Crystal & Space group & Case & Method & Remark & Result & measured \\
\hline
Mg$_8$In$_5$Sn & No. 82 & - & r2SCAN & - & permittivity at 633 nm (ε1) -30; permittivity at 633 nm (ε2) 22 & - \\
Sc2In3UTe6 & C2/m & - & r2SCAN+rVV10 & - & electrons per atom (filled shells, Sc 3d) 1.7; band centre from the Fermi level (filled shells, Sc 3d) -3.03 eV; electrons per atom (filled shells, In 5s) 1.9; band centre from the Fermi level (filled shells, In 5s) -4.33 eV; electrons per atom (filled shells, In 5p) 1.1; electrons per atom (filled shells, U 6d) 2.2 & - \\
C22H18 & P-1 & - & r2SCAN+rVV10 & - & electrons per atom (filled shells, C 2p) 3.1; band centre from the valence band top (filled shells, C 2p) -5.34 eV; electrons per atom (filled shells, H 1s) 0.7; band centre from the valence band top (filled shells, H 1s) -5.95 eV & - \\
Ta$_4$Rh$_3$Au$_5$ & No. 8 & - & LDA & - & volume 16 Å³ per atom & - \\
Al$_2$Si$_2$O$_5$(OH)$_4$ & No. 9 & - & HSE06 & - & computed least direct gap 7.23 eV; computed band gap with spin-orbit coupling 7.14 eV & - \\
PTeCl$_9$ & No. 46 & - & r2SCAN+rVV10 & - & computed non-polar reference's band gap 1.59 eV & - \\
Ba$_3$NpO$_6$ & No. 12 & - & r2SCAN & - & energy above hull 10 meV/atom; cohesive energy 5.94 eV/atom; density 6.74 g/cm³; formation energy with spin-orbit coupling -3.219 eV/atom & Ba3NpO6 (phase not stated): formation enthalpy -3085.6 kJ/mol, or -3.198 eV/atom (single crystal, 298 K) \\
Fe3(PO4)2(OH)3 & Pbcn & - & r2SCAN+U & - & electron density of states mass 35 m_e; effective density of conduction states at 300 K 5.2e+21 per cm³; distance to the next conduction band of its spin 0.00 eV; hole mass 12 m_e; hole density of states mass 8.1 m_e; effective density of valence states at 300 K 5.8e+20 per cm³ & - \\
C$_8$H$_{24}$N$_6$NiO$_4$ & No. 2 & - & r2SCAN+rVV10 & - & formation energy -0.3 eV per atom & - \\
Sr$_3$LaSi$_8$ & No. 115 & - & r2SCAN & - & formation energy -0.5 eV per atom & - \\
Hf2VFeAl2 & Amm2 & - & r2SCAN & - & formation energy -0.3 eV per atom & - \\
pyrite-type RuSe$_2$ & - & hole carriers & r2SCAN+SOC & The undoped crystal's own electrons and holes change the coefficient by 10 μV/K or more up to 10¹⁹ per cm³ at 600 K and up to 10²⁰ at 900 K, and the second set's often at heavier doping and lower temperature too. Those values, of which some even have their sign reversed, hang on the gap, and on giving electrons and holes the same relaxation time. r2SCAN usually makes a gap too narrow. HSE06 gives these bands a gap of 1.24 eV & Seebeck coefficient at 300 K (doping 1e+18 per cm³) 750 μV/K; Seebeck coefficient at 300 K (doping 1e+19 per cm³) 553 μV/K; Seebeck coefficient at 300 K (doping 1e+20 per cm³) 359 μV/K; Seebeck coefficient at 300 K (doping 1e+21 per cm³) 193 μV/K & - \\
TaFe$_2$Zn & No. 225 & - & r2SCAN & - & interband ε2 (0.5 eV) 60; interband ε2 (0.75 eV) 46; interband ε2 (1 eV) 39; interband ε2 (1.25 eV) 31; interband ε2 (1.5 eV) 22; interband ε2 (2 eV) 16 & - \\
BSe & No. 166 & under biaxial strain of +1.6% in the (0001) plane, other dimensions fixed & PBEsol+D3 & doubtful: a control may not isolate what it is meant to, or may not be quite as described & computed smallest direct gap 2.532 eV & - \\
LaRh$_3$B$_2$ & No. 191 & - & r2SCAN & - & phonon-limited resistivity at 300 K 32 μΩ cm & - \\
BaAl2H8 & P4/mnc & (100) surface & r2SCAN & - & surface energy 0.2 J/m² & - \\